Compound	Symmetry	Theory	Remark	Result
Sr2ZrMnO6	No. 225	DFT-r2SCAN	not the ground state	unit-cell volume 495.5 Å³; number of formula units Z 4; volume per atom 12.39 Å³
CsK2ScV2O8	P-3m1	DFT-r2SCAN	-	unit-cell volume 224.8 Å³; number of formula units Z 1; volume per atom 16.06 Å³
Ag4Cd4Bi	No. 139	DFT-r2SCAN	-	unit-cell volume 366.4 Å³; number of atoms in the cell 18
CaZn2Ga	No. 166	DFT-r2SCAN	-	unit-cell volume (hexagonal axes, Z = 3) 247.7 Å³
MgAl4As4Se	No. 160	DFT-PBEsol	-	unit-cell volume (hexagonal axes) 703.3 Å³; number of atoms in the cell 30
CuPt2RhO6	No. 65	r2SCAN+U	-	unit-cell volume (20 atoms) 222.0 Å³
Ga2InNAs2	No. 156	DFT-r2SCAN	-	unit-cell volume (Z = 2) 246.4 Å³
beta-Mg3As2	-	DFT-r2SCAN	-	unit-cell volume (5 atoms) 105.9 Å³
ordered Cs0.5Rb0.5SbO3	No. 225	SevenNet-0 (machine-learned potential)	-	unit-cell volume (40 atoms) 567.8 Å³; volume per atom 14.20 Å³
BeHgF3	No. 221	MACE-MPA-0 (machine-learned potential)	-	unit-cell volume 58.25 Å³; number of formula units Z 1
Mo4S4Se3Te	P3m1	PBE+D3(BJ)	-	unit-cell volume 227.1 Å³; number of formula units Z 1
Rh2ZnB2	No. 139	DFT-PBEsol	-	unit-cell volume 107.0 Å³; number of atoms in the cell 10; volume per atom 10.70 Å³